formula, symmetry, functional, result
Mg2ZrCr, P4/nmm, r²SCAN, cell volume 649.0 Å³; number of atoms in the cell 32
TiZr3S5Se3, P3m1, rVV10, cell volume (12 atoms) 283.7 Å³